| compound | space group | theory | remark | result |
|---|---|---|---|---|
| Cu2WO4 | C2, #5 | r2SCAN meta-GGA | - | net moment per formula unit 0.00 μB |
| KPdIrF7 | C2/c, #15 | r2SCAN meta-GGA | - | total magnetic moment 0.00 μB per formula unit |
| TaTi2O6 | P42/mnm, #136 | r2SCAN meta-GGA | - | magnetic moment per formula unit 1.00 μB |
| HfZrIr | Pnma, #62 | r2SCAN meta-GGA | - | magnetic moment per formula unit 0.00 μB |
| olivine MnPO4 | - | r2SCAN+U+rVV10 | - | net moment per formula unit 0.00 μB |
| CaCoGa5 | P4/mmm, #123 | r2SCAN meta-GGA | - | magnetic moment per formula unit 0.00 μB |
| Sr6Mn5O15 | R32, #155 | r2SCAN+U | - | total spin moment 0.00 μB per formula unit |
| MnFePtCo9 | P3m1, #156 | optB88-vdW | another spin order may be lower | net magnetic moment 20.13 μB per formula unit |
| ZrCoC | P-62m, #189 | r2SCAN meta-GGA | other calculations of this phase find no net moment | M_tot per f.u. 1.16 μB |
| Y3AuN | Cmcm, #63 | r2SCAN meta-GGA | - | magnetic moment 1.17 μB per formula unit |
| MgW4O12 | P1, #1 | r2SCAN+U | - | total magnetic moment 0.00 μB per formula unit |
| Li2Cr3Si3 | P63/mcm, #193 | r2SCAN meta-GGA | - | M_tot per f.u. 0.00 μB |
| Y2FeC4 | Ibam | r2SCAN+rVV10 | - | total spin moment per formula unit 0.00 μB |
| Ti3Co3SiGe2 | P-6, #174 | GGA-PBE | another spin order may be lower | total magnetic moment 0.55 μB per formula unit |
| FeSe | Fm-3m, #225 | rev-vdW-DF2 | not the ground state | total magnetic moment 2.96 μB per formula unit |
| AlTi2N3 | P63mc, #186 | r2SCAN meta-GGA | - | magnetic moment per formula unit 0.00 μB |
| AgSb3Te2 | P-3m1, #164 | r2SCAN+rVV10 | - | magnetic moment 0.00 μB per formula unit |
| PtNi7 | Fm-3m, #225 | PBEsol+SOC | - | total magnetic moment 4.73 μB per formula unit |
| HfTi3 | P6/mmm, #191 | r2SCAN meta-GGA | - | magnetic moment 0.00 μB/formula unit |
| Ra4BaO5 | I4/m, #87 | r2SCAN+rVV10 | - | magnetic moment 0.00 μB per formula unit |
| CsAlF4 | P-62m, #189 | r2SCAN meta-GGA | - | total magnetic moment per formula unit 0.00 μB |
| CrAu4 | I4/m, #87 | r2SCAN+rVV10 | - | net magnetic moment 0.00 μB/formula unit |
| Mg2BeTa6O11 | P3m1, #156 | r2SCAN meta-GGA | - | net moment per formula unit 0.00 μB |
| CsUH2Br8 | P-1, #2 | r2SCAN+rVV10 | - | net magnetic moment 0.00 μB per formula unit |